Computed values

K2ZnF4 [I4/mmm]
functional: r²SCAN+U, scaled to measurement
Mn²⁺ luminescence energy from r2SCAN+U: 1.99 eV